First-principles data

vdW-DF-cx predicts that CsRbS (F-43m) has a cell volume V of 490.7 Å³, a number of atoms in the cell of 12 and a volume per atom of 40.89 Å³. GGA-PBEsol gives Rh4NiRuAl6 (I4/mmm) a conventional cell volume of 309.8 Å³, a number of formula units Z of 2 and a volume per atom of 12.91 Å³. r2SCAN+rVV10 gives Al3Ge (Fm-3m) a unit cell volume (16 atoms) of 268.7 Å³. r²SCAN gives V5Mn2Zn3 (P4/mmm) a unit cell volume of 138.4 Å³ and a number of atoms in the cell of 10. BLYP+D3(BJ) gives beta-HgS (F-43m) a conventional cell volume (8 atoms) of 206.2 Å³. GGA-PBEsol predicts that K3Na2AuO2Te (P-4m2) has a unit cell volume of 237.0 Å³ and a number of formula units Z of 1. GGA-PBEsol predicts that HfPdSi (Pnma) has a cell volume of 189.1 Å³ and a number of formula units Z of 4. PET-MAD-S 1.6 (machine-learned potential) predicts that Be2Mg2Se3Te (R3m) has a cell volume V (hexagonal axes) of 554.9 Å³, a number of formula units Z of 3 and a volume per atom of 23.12 Å³. GGA-PBEsol gives Zr2C (R-3m) (remark: doubtful: two programs disagree under PBEsol) a volume of the conventional unit cell (hexagonal axes) of 151.1 Å³, a number of formula units Z of 3 and a volume per atom of 16.79 Å³. GGA-PBEsol predicts that Al2Nb2C3 (C2/m) has a unit cell volume of 161.5 Å³ and a number of formula units Z of 2. r²SCAN gives Ca2Nb8O11 (I4/mmm) a cell volume (Z = 2) of 543.9 Å³ and a volume per atom of 12.95 Å³. r2SCAN+SOC predicts that Ta5V3N6 (C2/m) has a conventional cell volume of 304.9 Å³, a number of atoms in the cell of 28 and a volume per atom of 10.89 Å³. r²SCAN gives HfSnO4 (Pmma) a cell volume of 243.8 Å³, a number of formula units Z of 2 and a volume per atom of 20.32 Å³. BLYP predicts that Hg4Se3S (P-43m) has a unit-cell volume of 259.3 Å³ and a number of formula units Z of 1. r²SCAN predicts that RbCd2BO3Br2 (R32) has a conventional cell volume (hexagonal axes) of 739.7 Å³, a number of formula units Z of 3 and a volume per atom of 27.40 Å³. Tersoff (force field) gives SiGe (P-4m2) a conventional cell volume of 170.2 Å³ and a number of formula units Z of 4. r2SCAN+U gives Cr2Ta2O11 (R-3m) a volume of the conventional unit cell (hexagonal axes) of 662.9 Å³ and a number of atoms in the cell of 45. PET-OMat-S+D3(BJ) (machine-learned potential) gives GaAl2N3 (P4/nmm) a unit cell volume of 103.8 Å³ and a number of atoms in the cell of 12. GGA-PBEsol predicts that HfZrMo6N8 (Fmmm) has a unit cell volume of 665.9 Å³, a number of formula units Z of 4 and a volume per atom of 10.40 Å³. rev-vdW-DF2 predicts that CuAlS2 (Amm2) has a unit cell volume of 139.7 Å³ and a number of formula units Z of 2. HISS gives Zr2CoNiGe2 (Pmc21) a cell volume V of 182.4 Å³ and a number of atoms in the cell of 12. rigid-ion Morse (force field) predicts that ZnSn2O5 (Cmcm) has a volume of the conventional unit cell of 412.1 Å³ and a number of atoms in the cell of 32. GGA-PBEsol gives In4Se3 (R-3m) a unit cell volume (hexagonal axes, Z = 3) of 533.2 Å³. HSEsol predicts that KMgInSb2 (P3m1) has a volume of the unit cell of 161.1 Å³ and a number of atoms in the cell of 5.